DFT results

formula, symmetry, functional, remark, result
ZnCrSnF6, Cc, r2SCAN+U, -, magnetic moment 4.00 μB/formula unit
hexagonal FeTi6P2, "P-62m, no. 189", DFT-r2SCAN, -, total moment μ_tot 0.00 μB per formula unit
Nb9Ge2Sb, P-3c1, DFT-r2SCAN, -, magnetic moment 0.00 μB/formula unit
CdBe2S3, Fdd2, r2SCAN+rVV10, -, total magnetic moment 0.00 μB per formula unit
Li2Zn2W2O9, P-3c1, DFT-r2SCAN, -, net moment 0.00 μB/formula unit
trigonal VRu16Ca7O48, "P-31m, no. 162", DFT-r2SCAN, the magnetic order is undecided, net moment 3.00 μB/formula unit
monoclinic ZnCdGe2As2P2, "C2, no. 5", r2SCAN+rVV10, -, magnetic moment per formula unit 0.00 μB
tetragonal Ga4Mn2Sc, "I4/mmm, no. 139", DFT-HSE06, other calculations of this phase find no net moment, total magnetic moment 7.17 μB per formula unit
SO4, C2/c, rev-vdW-DF2, another spin order may be lower, magnetic moment 2.0 μB/formula unit
BaLa3As3S, Pmmn, DFT-r2SCAN, -, net magnetic moment 0.00 μB/formula unit
orthorhombic dicobalt germanide, "Pnma, no. 62", DFT-PBE, -, net moment per formula unit 1.20 μB
hexagonal SnGaPt2, "P6_3/mmc, no. 194", DFT-r2SCAN, -, total spin moment per formula unit 0.00 μB
orthorhombic In2PbS4, "Pnma, no. 62", r2SCAN+rVV10, -, magnetic moment per formula unit 0.00 μB
cubic lead iodide, "Fd-3m, no. 227", r2SCAN+rVV10, -, total moment μ_tot 0.00 μB per formula unit
tetragonal V2Tl2MnO8, "P4bm, no. 100", DFT-r2SCAN, another spin order may be lower, magnetic moment per formula unit 3.00 μB
La3NiSb6, C2/m, DFT-r2SCAN, -, magnetic moment per formula unit 0.00 μB